| Compound | Symmetry | System | measured | Method | Remark | Result |
|---|---|---|---|---|---|---|
| In3AsS3 | No. 8 | - | - | DFT (r2SCAN) | - | n for E ∥ (θ = 23° from z, φ = 0° from x) 2.503; n for E ∥ (θ = 67° from z, φ = 180° from x) 2.576; refractive index for light polarized along the b axis 2.650 |
| TaNi6Al | No. 123 | - | - | DFT (r2SCAN) | - | ε_1 at 633 nm -11; ε″(633 nm) 37 |
| BSF | No. 11 | 300 K | - | r2SCAN+rVV10 | - | lattice contribution to the thermal conductivity 6.7 W/m-K; lattice thermal conductivity κ_pure of isotopically pure material 6.9 W/m-K; lattice thermal conductivity at a grain size of 100 nm 5.5 W/m-K; phononic thermal diffusivity 3.5 mm²/s; ρc_v 1.94 MJ/(m³ K); heat-capacity-weighted phonon–phonon linewidth in per cent of frequency 2.2 |
| KHf2(PO4)3 | R-3c | - | - | DFT (r2SCAN) | - | bulk modulus B_0 129 GPa |
| orthorhombic strontium bismuth niobate | - | point defect Sn_Bi | - | DD-RSH-CAM | - | (1+/1−) transition level above the valence band 2.96 eV; (1+/1−) transition level below the conduction band 1.37 eV |
| perovskite TlCrO3 | - | - | - | r2SCAN+U | - | G 90.0 GPa; Young's modulus (Y) 234 GPa; Poisson's ratio (μ) 0.30; crystallographic density D_x 9.11 g cm⁻³; bulk modulus (K) 195 GPa; elastic anisotropy index Aᵁ 0.04 |
| RbGeO6I | No. 149 | - | - | DFT (PBEsol) | - | min. optical phonon freq. at Γ (imag. as negative) 70.64 cm^-1; one-third of the trace of the high-frequency dielectric tensor 3.093; long-wavelength index of refraction (isotropic average) 1.759; signed birefringence (n_ε − n_ω) -0.265 |
| orthorhombic cesium lead tribromide | No. 62 | - | bulk modulus 15.5 GPa | rVV10 | it relaxed far from the starting structure | bulk modulus B_0 18 GPa |